When m-hafnium(IV) oxide is calculated with optB88-vdW, the unit-cell volume is 136.5 Å³ and the number of atoms in the cell is 12.